Calculated properties

Crystal & Symmetry & System & Theory & Remark & Result \\
\hline
CH7Al3O & P-1 & constrained to the CH7Ga3O lattice & MGGAC & doubtful & harmonic average of the effective mass of holes over crystal directions 1.260 mₑ \\
NiPd3Co4 & Immm & - & PBEsol & - & average DOS within approximately ±0.2 eV of the Fermi level 1.050 states/eV per atom; near-EF spin polarization -75.52 %; largest atomic spin magnetic moment 1.859 μ_B \\
Rh5RuTa4 & P-1 & - & r²SCAN & - & enthalpy of formation -0.53 eV per atom \\
Zn2Cu3NiSe8 & Imm2 & - & PBEsol+DMFT & - & largest local d moment surviving at long times in the paramagnet 0.180 μ_B; largest equal-time local magnetic moment of any d shell 1.131 μ_B; quasiparticle mass enhancement factor m*/mb 1.088 \\